Simulation summary

Within r²SCAN+U, FeOF (space group P2$_1$3) is found to have a unit cell volume (Z = 4) of 121.8 Å³. Within PBE+D3(BJ), rocksalt RbF (space group Fm$\bar{3}$m) is found to have a unit cell volume of 184.3 Å³ and a number of atoms in the cell of 8.